- Fe3Co2NiSi2 (Amm2): DFT-r2SCAN volume of the unit cell (16 atoms) 178.6 Å³
- Na2TaNbO6 (R-3): MACE-MPA-0 (machine-learned potential) volume of the unit cell (hexagonal axes, 30 atoms) 369.3 Å³, volume per atom 12.31 Å³
- Ti3ReNi2 (P4/mmm): vdW-DF-cx volume of the unit cell (6 atoms) 82.71 Å³
- CoRuZrSi2 (F222): DFT-r2SCAN volume of the unit cell 866.0 Å³, number of atoms in the cell 60
- InAu3O2 (Pmma): PET-OMat-S (machine-learned potential) volume of the unit cell (12 atoms) 238.5 Å³
- BeSiB2As4 (I-4): r²SCAN+rVV10 volume of the unit cell 257.1 Å³, number of atoms in the cell 16, volume per atom 16.07 Å³
- IrCuZnGa (I-4m2): DFT-PBEsol volume of the unit cell 105.4 Å³, number of formula units Z 2
- YFe2Si2 (I4/mmm): DFT-r2SCAN volume of the unit cell 156.0 Å³, number of atoms in the cell 10
- CaMn2NP (Cmcm): DFT-r2SCAN volume of the unit cell (20 atoms) 272.8 Å³, volume per atom 13.64 Å³
- Co4NiPt4Cu (Cm): DFT-PBEsol volume of the unit cell 252.6 Å³, number of formula units Z 2
- NbMoPt4 (Pmmm): r²SCAN-L volume of the unit cell (6 atoms) 94.49 Å³
- TaNi4B2 (Cmmm): DFT-r2SCAN volume of the unit cell 137.2 Å³, number of atoms in the cell 14, volume per atom 9.800 Å³
- K5BiO5 (C2): DFT-r2SCAN volume of the unit cell (Z = 2) 434.9 Å³
- TiNbGe (I4/mmm): PET-OMat-S (machine-learned potential) volume of the unit cell 207.2 Å³, number of formula units Z 4
- Fe3Ni (Immm): revTPSS volume of the unit cell (8 atoms) 89.42 Å³, volume per atom 11.18 Å³
- SbTaCl8 (P2): PBE+D3(BJ) volume of the unit cell (10 atoms) 286.3 Å³